Compound, Space group, Method, Remark, Formation energy referenced to the Amm2 phases of In₃AlSb₄ and In₃AlAs₄ [meV/atom]
In₃AlSb₃As, No. 6, LAK, doubtful: it includes the strain energy of another functional's geometry, 24.18